- Ca5 Co2 N6 (No. 15): r2SCAN bulk modulus B 97 GPa
- rutile IrO₂(101)/tetragonal PdSe(110): r2SCAN+rVV10 with HSE06 band edges (remark: this method failed a lab check: a barrier's change between two metals on one substrate) Ec − EF at the interface 0.15 eV, EF − Ev at the interface 0.75 eV
- Ni4Ge3Si (P21/m): r2SCAN highest lattice vibrational frequency 380 1/cm, DOS-weighted average phonon frequency ωav 203 1/cm, TD derived from the average phonon frequency 390 K, largest phonon DOS gap 16 1/cm, zero-point energy 37.8 meV atom⁻¹, heat capacity per unit mass at constant volume and 298 K 0.380 J/(g K)
- Ge9 K4 Sn12 Zn2 (No. 131): HSE06 calculated band gap Eg 0.62 eV
- Ir1 K2 O4 Ra1 (No. 119): r2SCAN energy above the convex hull 0.0 meV atom⁻¹, cohesive energy 4.43 eV per atom, mass density 6.37 g/cm^3, heat of formation with spin-orbit effects included -1.728 eV per atom
- Al3 Cu1 Mg1 (No. 11): r2SCAN interband part of Im ε(ω) at a photon energy of 0.5 eV 122, interband part of Im ε(ω) at a photon energy of 0.75 eV 140, interband part of Im ε(ω) at a photon energy of 1 eV 98, interband part of Im ε(ω) at a photon energy of 1.25 eV 60, interband part of Im ε(ω) at a photon energy of 1.5 eV 45, interband part of Im ε(ω) at a photon energy of 2 eV 27
- C₁₂H₁₂Cl₄Cu₂N₆ (111̄) surface (No. 15), outermost layer H (out of 3 H), subsurface 2 H (out of 3 H) and 2 H: r2SCAN+rVV10 surface energy γ 0.17 J/m2
- C10H8Br4N2Pt (Pc): HSE06 calculated band gap Eg 3.03 eV
- Cu3 S1 Te3 V1 (No. 160), holes: HSE06+SOC largest ratio of power factor to scattering time at 300 K with a thermopower of at least 100 μV/K in magnitude 2.4 ×10¹⁰ W/(m K² s), largest ratio of power factor to scattering time at 600 K with a thermopower of at least 100 μV/K in magnitude 7.4 ×10¹⁰ W/(m K² s), largest ratio of power factor to scattering time at 900 K with a thermopower of at least 100 μV/K in magnitude 29 ×10¹⁰ W/(m K² s)
- C5 N1 Nb2 Ta4 (No. 8): PBEsol longitudinal sound velocity vl (polycrystalline) 6.515 km/s, aggregate shear-wave velocity VS 3.577 km/s, Debye characteristic temperature from elastic data 530.6 K
- Cs1 Ho1 O8 Se2 (No. 147): r2SCAN (remark: 4f levels left out) energy above the convex hull 0.0 meV atom⁻¹, mass density 4.24 g/cm^3
- Zr4SnSbN2 (P-6m2): r2SCAN unscreened intraband plasma energy 4.72 eV, lowest principal unscreened plasma frequency 3.31 eV, lowest plasmon frequency 15.76 eV, solar absorptance of an opaque sample 40 %, luminous transmittance of a 10 nm thick film 22 %, width of the photon-energy range with hyperbolic dispersion 0.00 eV
- Ce1 Fe1 Ge3 (No. 107), at 5 gigapascals: r2SCAN length of lattice vector a 4.204 Å, c-axis lattice parameter 9.742 Å, mass density 7.983 g/cm^3, mean nearest-neighbor separation 2.407 Å, minimum first-shell coordination distance d_min of Fe 2.216 Å, longest Fe bond length in the first coordination shell 2.288 Å [lab value: Ce1 Fe1 Ge3 (BaNiSn3 type, I4mm) at ambient pressure: a = 4.332 Å]
- Be2 Cu1 Ga1 Te4 (No. 121): PET-OMat-S (machine-learned potential) wavenumber of the lowest-lying optical phonon at the Brillouin zone centre (negative if imaginary) 72.29 1/cm
- Si2 Y3 (No. 127): r2SCAN orbital-resolved DOS at EF for Y 4d (eV⁻¹ per Y atom) 0.65, orbital-resolved DOS at EF for Si 3p (eV⁻¹ per Si atom) 0.16
- Ag2 Cd1 Ge1 S1 Se3 (No. 8): HSE06 calculated band gap Eg 1.06 eV
- La2SiCl2 (P-3m1): r2SCAN+rVV10 energy above the convex hull 14 meV atom⁻¹, cohesive energy 5.09 eV per atom, mass density 4.33 g/cm^3
- Dy4 Ga1 S9 Sb1 (No. 41): PBE0 (remark: 4f levels left out) calculated band gap Eg 3.83 eV [lab value: band gap 2.58 eV (orthorhombic)]
- Mg4SiS6 (Cc): HSE06 calculated direct band gap 3.81 eV
- Cu2 Ni1 Pd8 (No. 12): r2SCAN dNN(Pd–Cu) 2.64 Å, dNN(Ni–Pd) 2.68 Å, shortest Pd–Pd bond length 2.68 Å
- Ir3 Pd1 Sb4 Sr2 (No. 115): r2SCAN Drude plasma frequency 3.83 eV, Fermi velocity vF (rms) 4.93 ×10⁵ m/s, ρ0λ product 18.1 ×10⁻¹⁶ Ω m², smallest intraband plasma frequency 2.50 eV, highest plasma frequency ωp in any direction 4.34 eV, ρ × λ (best axis) 13.7 ×10⁻¹⁶ Ω m²
- Ba1 Cu2 Te2 (210) surface (No. 62), outermost layer Cu, subsurface Cu and Ba: r2SCAN+rVV10 surface energy γ 0.57 J/m2
- Ag2 F6 Pd1 (No. 162): r2SCAN elastic modulus c11 89.2 GPa, elastic modulus c12 66.0 GPa, elastic modulus c13 72.2 GPa, elastic modulus c33 90.9 GPa, elastic modulus c44 21.1 GPa, elastic modulus c15 11.3 GPa
- B2 Pb1 S4 (No. 97), at the lattice parameters of PbB₂Se₄: TASK calculated minimum direct band gap 3.433 eV
- Cu4 Mg1 Si2 (No. 166): r2SCAN elastic modulus c11 238 GPa, elastic modulus c12 87.8 GPa, elastic modulus c13 50.4 GPa, elastic modulus c33 127 GPa, elastic modulus c44 15.1 GPa, elastic modulus c14 -9.3 GPa
- C₉H₁₅NOS (No. 2): HSE06 calculated band gap Eg 4.56 eV
- Hf7As2P2 (Imm2): r2SCAN R(450 nm) 45 %, R(550 nm) 48 %, R(633 nm) 50 %, R(650 nm) 51 %
- Ta1 W4 (No. 87): r2SCAN (remark: without LO-TO splitting) ω_max(Γ) 217 1/cm
- AuAsS4 (P-1): r2SCAN+rVV10 energy above the convex hull 110 meV atom⁻¹, cohesive energy 3.19 eV per atom, mass density 4.20 g/cm^3, heat of formation with spin-orbit effects included 0.001 eV per atom
- CdSc2Zr (P4/mmm), +1.5% biaxial strain in the (001) plane: PBEsol mean atomic volume 22.1 Å³/atom
- Sc6Pd5Au (Cmmm): r2SCAN reflectance dip wavelength 440 nm, reflectance R(λ_dip) 21 %
- NbO(AsO4) (P4/n): r2SCAN heat capacity per unit mass at constant volume and 298 K 0.502 J/(g K)